Simulation summary

When a selenium-on-phosphorus substitution (Se$_{P}$) in IrSbP in P2$_1$/c (Δμ at the growth limit of lowest defect ΔH$_f$) is calculated with r2SCAN with HSE06 band edges (remark: further charges may be stable), the formation energy ΔE$_f$ with the Fermi level at the center of the bandgap is 0.71 eV.

We ran r2SCAN+rVV10 with HSE06 band edges on a nitrogen-on-selenium substitution (N$_{Se}$) in ordered Sr$_{0.5}$Ca$_{0.5}$Se in P4/nmm (Wyckoff position 2c at (0.25, 0.25, 0.87), growth conditions giving the defect its lowest formation energy) (remark: further charges may be stable) and found that its formation energy ΔE$_f$ with the Fermi level at the center of the bandgap is 1.84 eV.

When a germanium-on-silicon substitution (Ge$_{Si}$) in 4H-SiC (2b site (1/3, 2/3, 0.25), under the growth conditions most favorable for the defect) is calculated with r2SCAN with HSE06 band edges, the formation energy ΔE$_f$ with the Fermi level at the center of the bandgap is 0.84 eV.

When a nitrogen-on-tellurium substitution (N$_{Te}$) in Cu$_2$HfTe$_2$Se in C2/m (4i site at (0.42, 0, 0.63), under the growth conditions most favorable for the defect) is calculated with r2SCAN with HSE06 band edges, the formation energy ΔE$_f$ with the Fermi level at the center of the bandgap is 2.57 eV.

When a lanthanum-on-calcium substitution (La$_{Ca}$) in Ca$_4$P$_6$O$_{19}$ in P$\bar{1}$ (2i site at (0.19, 0.01, 0.63), under the growth conditions most favorable for the defect) is calculated with r2SCAN with HSE06 band edges, the formation energy ΔE$_f$ with the Fermi level at the center of the bandgap is 0.58 eV.

We ran r2SCAN with HSE06 band edges on a sodium-site vacancy (V$_{Na}$) in NaLaGa$_4$S$_8$ in Fddd (Δμ at the growth limit of lowest defect ΔH$_f$) (remark: further charges may be stable) and found that its formation energy ΔE$_f$ with the Fermi level at the center of the bandgap is 0.22 eV.

We ran r2SCAN+rVV10 with HSE06 band edges on a cadmium-site vacancy (V$_{Cd}$) in Cd$_4$BeSe$_5$ in I$\bar{4}$ (Δμ at the growth limit of lowest defect ΔH$_f$) (remark: further charges may be stable) and found that its formation energy ΔE$_f$ with the Fermi level at the center of the bandgap is 1.56 eV.

When an aluminum-on-silicon substitution (Al$_{Si}$) in Cu$_2$CdSiTeSe$_3$ in Cm (Δμ at the growth limit of lowest defect ΔH$_f$) is calculated with r2SCAN with HSE06 band edges, the formation energy ΔE$_f$ with the Fermi level at the center of the bandgap is 0.29 eV.

When Ge on P's site in pseudocubic Si3P4 in P-43m (in the growth that favours it most) is calculated with r2SCAN with HSE06 band edges, the formation energy ΔE$_f$ with the Fermi level at the center of the bandgap is 1.03 eV.

We ran r2SCAN with HSE06 band edges on C on O's site in La2AgP2O in C2/m (in the growth that favours it most) (remark: further charges may be stable) and found that its formation energy ΔE$_f$ with the Fermi level at the center of the bandgap is 3.56 eV.

When a hydrogen interstitial (H$_{i}$) in FrSc(SeO$_4$)$_2$ in P$\bar{3}$ (host decomposition products as atomic reservoirs) is calculated with r2SCAN with HSE06 band edges, the formation energy ΔE$_f$ with the Fermi level at the center of the bandgap is 1.24 eV.

We ran r2SCAN+rVV10 with HSE06 band edges on a thulium-on-antimony substitution (Tm$_{Sb}$) in Sb$_2$Te$_2$S in R$\bar{3}$m (Δμ at the growth limit of lowest defect ΔH$_f$) and found that its formation energy ΔE$_f$ with the Fermi level at the center of the bandgap is 0.93 eV.